intermetallic TiNbWAl (space group P4mm) by r²SCAN -> first-neighbor distance r(Ti–W) 2.74 Å, first-neighbor distance r(Nb–W) 2.76 Å, first-neighbor distance r(Ti–Al) 2.80 Å
Co5RuTe12 (space group C2/m) by r²SCAN+rVV10 -> first-neighbor distance r(Co–Te) 2.53 Å, first-neighbor distance r(Ru–Te) 2.62 Å
potassium scandium ruthenium oxide K₄Sc₃RuO₈ (space group R3̄m) by r²SCAN -> first-neighbor distance r(Ru–O) 2.14 Å, first-neighbor distance r(Sc–O) 2.14 Å, first-neighbor distance r(K–O) 2.68 Å
intermetallic SrHfPt₂ (space group P4/mmm) by r²SCAN -> first-neighbor distance r(Hf–Pt) 2.80 Å, first-neighbor distance r(Sr–Pt) 3.31 Å
RbBaPS₄ (space group Pnma) by r²SCAN+rVV10 -> first-neighbor distance r(P–S) 2.04 Å, first-neighbor distance r(Ba–S) 3.13 Å, first-neighbor distance r(Rb–S) 3.43 Å
MnTiSe4 (space group P2/m) by r²SCAN+rVV10 -> first-neighbor distance r(Mn–Se) 2.49 Å, first-neighbor distance r(Ti–Se) 2.53 Å
Nd₃Si₂O₈Cl (space group C2/c) by r²SCAN -> first-neighbor distance r(Si–O) 1.61 Å, first-neighbor distance r(Nd–O) 2.43 Å, first-neighbor distance r(Nd–Cl) 2.86 Å
intermetallic Zr₅Co₄Ru (space group P4/mmm) by r²SCAN -> first-neighbor distance r(Zr–Co) 2.78 Å, first-neighbor distance r(Zr–Ru) 2.81 Å
Pr2H2I3Br (space group P3m1) by r²SCAN+rVV10 -> first-neighbor distance r(Pr–H) 2.38 Å, first-neighbor distance r(Pr–Br) 3.05 Å, first-neighbor distance r(H–I) 3.21 Å, first-neighbor distance r(Pr–I) 3.23 Å
intermetallic Y₆Zn₂Bi (space group Immm) by r²SCAN -> minimum Zn–Zn interatomic distance 2.56 Å, first-neighbor distance r(Y–Zn) 2.88 Å, first-neighbor distance r(Y–Bi) 3.17 Å
Sb4Se3 (space group R-3m) by r²SCAN+rVV10 -> first-neighbor distance r(Sb–Se) 2.80 Å, minimum Sb–Sb interatomic distance 2.86 Å
yttrium selenide Y₅Se₆ (space group C2/m) by r²SCAN+rVV10 -> first-neighbor distance r(Y–Se) 2.84 Å
tin tungsten fluoride SnWF₆ (space group C2/c) by r²SCAN+U -> first-neighbor distance r(W–F) 1.93 Å, first-neighbor distance r(Sn–F) 2.15 Å
silver chromium fluoride Ag₂CrF₅ (space group Immm) by r²SCAN+U -> first-neighbor distance r(Cr–F) 1.90 Å, first-neighbor distance r(Ag–F) 2.42 Å
Y2Mn2C3 (space group C2/m) by r²SCAN -> first-neighbor distance r(Mn–C) 1.83 Å, first-neighbor distance r(Y–C) 2.44 Å
iron bromide FeBr₃ (space group P1) by r²SCAN+U+rVV10 -> first-neighbor distance r(Fe–Br) 2.28 Å